{"compound": "CrPt₂Al₄", "space_group": "R3̄m", "method": "r2SCAN", "elastic constant (C11) [GPa]": 292, "elastic constant (C12) [GPa]": 108, "elastic constant (C13) [GPa]": 78.4, "elastic constant (C33) [GPa]": 299, "elastic constant (C44) [GPa]": 79.7, "elastic constant (C14) [GPa]": -14.9}
{"compound": "barium hexafluoroplumbate", "space_group": "R3̄", "system": "Al-on-Pb substitution", "method": "HSE06", "remark": "further charges may be stable", "transition level above valence band (0/-1) [eV]": 1.81, "transition level below conduction band (0/-1) [eV]": 3.55}
{"compound": "monoclinic lutetium nickelate", "method": "r2SCAN+U", "thermal expansion at 300 K (a) [ppm/K]": 10.3, "thermal expansion at 300 K (b) [ppm/K]": 4.9, "thermal expansion at 300 K (c) [ppm/K]": 11.2}
{"compound": "orthorhombic ZnSiN₂(010) with a fcc Rh(110) overlayer", "method": "r2SCAN+rVV10", "shortest distance across [Å]": 2.02, "interface dipole [eV]": -0.41}
{"compound": "BaSc2Al2O7", "space_group": "P63/m", "system": "at 4.5 GPa", "method": "HSE06", "remark": "doubtful", "hole mass (harmonic mean over directions) [m_e]": 2.217}
{"compound": "Ra2PbF6", "space_group": "Immm", "method": "r2SCAN", "calculated least direct gap [eV]": 5.65, "calculated band gap with spin-orbit coupling [eV]": 4.87}
{"compound": "Cd₃Tl₂Sb₃ (100)", "space_group": "C2/m", "system": "TlSb-terminated, with Tl beneath, from the bulk band edges", "method": "HSE06", "surface ionization energy [eV]": 4.1}
{"compound": "Ni₃Pd₂AuSe₈", "space_group": "R3m", "method": "r2SCAN", "plasma frequency [eV]": 2.73, "rms Fermi velocity [×10⁵ m/s]": 3.63, "resistivity times mean free path [×10⁻¹⁶ Ω m²]": 25.4, "lowest plasma frequency [eV]": 2.72, "highest plasma frequency [eV]": 2.74, "resistivity times mean free path along best axis [×10⁻¹⁶ Ω m²]": 25.2}
{"compound": "TaNb₂Au₆", "space_group": "R3̄m", "system": "at 4 GPa", "method": "HSE06", "lowest optical phonon at the zone centre (negative if imaginary) [cm⁻¹]": 51.62}
{"compound": "Y₂ZnGa₂", "space_group": "P4/mbm", "method": "r2SCAN", "absorption of a small sphere in water (400 to 700 nm) [μm²/μm³]": 17, "absorption of a small sphere in water (700 to 1350 nm) [μm²/μm³]": 5.7}
{"compound": "KNaTl₂Si₂", "space_group": "P4mm", "method": "HSE06", "calculated band gap [eV]": 0.0}
{"compound": "indium(III) hydroxide", "space_group": "R3̄", "method": "SCAN", "lattice constant a [Å]": 11.280, "lattice constant c [Å]": 6.833}
{"compound": "V₄Rh₅As₅", "space_group": "I4̄", "method": "r2SCAN", "field gradient Vzz (V) [×10²¹ V/m²]": 0.74, "field gradient's asymmetry (V)": 0.57, "quadrupole coupling size (V) [MHz]": 0.936, "highest NQR line (V) [MHz]": 0.194}
{"compound": "CrMn₃Pt₁₂", "space_group": "P4/mmm", "method": "r2SCAN", "plasma frequency [eV]": 5.06, "rms Fermi velocity [×10⁵ m/s]": 4.09, "resistivity times mean free path [×10⁻¹⁶ Ω m²]": 8.92, "lowest plasma frequency [eV]": 4.92, "highest plasma frequency [eV]": 5.14, "resistivity times mean free path along best axis [×10⁻¹⁶ Ω m²]": 8.56}
{"compound": "MnFeNi₄Rh₂", "space_group": "P4mm", "system": "neutral Fe vacancy, Fe-rich", "method": "r2SCAN", "formation energy [eV]": 2.6}
{"compound": "Sc₃MgC", "space_group": "C2/m", "method": "r2SCAN", "states at the Fermi level [per eV per atom]": 0.62}